DFT results

Compound	Symmetry	Theory	Result	measured
cubic ErPdSb	F-43m, cubic	r2SCAN+rVV10	shear modulus 52 GPa; Young's modulus 133 GPa	Young's modulus 123 GPa (half-Heusler, polycrystal, spark plasma sintered, PEM)
orthorhombic MgAg<sub>6</sub>Zn<sub>5</sub>	Immm, orthorhombic	DFT-r2SCAN	shear modulus 27.6 GPa; Young's modulus 75.7 GPa; Poisson ratio 0.37; density 8.72 g/cm³; hydrostatic bulk modulus 99.3 GPa; universal anisotropy index 8.9	-
tetragonal Ca<sub>2</sub>RhPd<sub>3</sub>Ga<sub>4</sub>	P-4m2, tetragonal	DFT-r2SCAN	shear modulus 26.3 GPa; Young's modulus 72.6 GPa; Poisson ratio 0.38; density 7.00 g/cm³; hydrostatic bulk modulus 101 GPa; universal anisotropy index 0.39	-
monoclinic Rb<sub>2</sub>Cu<sub>2</sub>ZrS<sub>4</sub>	C2/m, monoclinic	r2SCAN+rVV10	shear modulus 31 GPa; Young's modulus 78 GPa	-
rhombohedral RbYbS<sub>2</sub>	R-3m, rhombohedral	r2SCAN+rVV10	shear modulus 27.9 GPa; Young's modulus 69.8 GPa; Poisson ratio 0.25; density 5.09 g/cm³; hydrostatic bulk modulus 46.8 GPa; universal anisotropy index 0.69	-
tetragonal CaPt<sub>5</sub>P	P4/mmm, tetragonal	DFT-r2SCAN	shear modulus 61.7 GPa; Young's modulus 167 GPa; Poisson ratio 0.35; density 15.4 g/cm³; hydrostatic bulk modulus 188 GPa; universal anisotropy index 1.4	-
tetragonal Ca<sub>2</sub>Ni<sub>3</sub>PtAs<sub>4</sub>	P-4m2, tetragonal	DFT-r2SCAN	shear modulus 33.8 GPa; Young's modulus 92.3 GPa; Poisson ratio 0.36; density 7.41 g/cm³; hydrostatic bulk modulus 112 GPa; universal anisotropy index 0.31	-
orthorhombic ScRhB<sub>4</sub>	Cmmm, orthorhombic	DFT-r2SCAN	shear modulus 157 GPa; Young's modulus 385 GPa; Poisson ratio 0.23; density 5.60 g/cm³; hydrostatic bulk modulus 235 GPa; universal anisotropy index 0.31	-
tetragonal YScN<sub>2</sub>	P4/mmm, tetragonal	DFT-r2SCAN	shear modulus 143 GPa; Young's modulus 341 GPa; Poisson ratio 0.19; density 5.12 g/cm³; hydrostatic bulk modulus 186 GPa; universal anisotropy index 0.01	-
hexagonal CaAl<sub>2</sub>O<sub>4</sub> (calcium monoaluminate)	P6<sub>3</sub>mc, hexagonal	DFT-r2SCAN	shear modulus 24 GPa; Young's modulus 62 GPa	-
Ta6AlSi	Pm-3	DFT-r2SCAN	shear modulus 63.7 GPa; Young's modulus 172 GPa; Poisson ratio 0.35; density 14 g/cm³; hydrostatic bulk modulus 195 GPa; universal anisotropy index 1.1	-
rhombohedral Er<sub>5</sub>Zr<sub>3</sub>N<sub>8</sub>	R-3m, rhombohedral	DFT-r2SCAN	shear modulus 160 GPa; Young's modulus 386 GPa	-
tetragonal FePt<sub>2</sub>	I4/mmm, tetragonal	DFT-r2SCAN	shear modulus 85.2 GPa; Young's modulus 228 GPa; Poisson ratio 0.34; density 17.2 g/cm³; hydrostatic bulk modulus 234 GPa; universal anisotropy index 0.57	-
tetragonal Ti<sub>4</sub>Pd<sub>4</sub>Au	I4/mmm, tetragonal	DFT-r2SCAN	shear modulus 47.8 GPa; Young's modulus 131 GPa; Poisson ratio 0.37; density 9.60 g/cm³; hydrostatic bulk modulus 166 GPa; universal anisotropy index 0.83	-
SrAg4Bi	F-43m	DFT-r2SCAN	shear modulus 22.8 GPa; Young's modulus 61.4 GPa; Poisson ratio 0.35; density 8.98 g/cm³; hydrostatic bulk modulus 66.4 GPa; universal anisotropy index 0.12	-
tetragonal Mg<sub>2</sub>VPd<sub>9</sub>	P4/mmm, tetragonal	DFT-r2SCAN	shear modulus 54.6 GPa; Young's modulus 147 GPa; Poisson ratio 0.34; density 9.79 g/cm³; hydrostatic bulk modulus 155 GPa; universal anisotropy index 1.5	-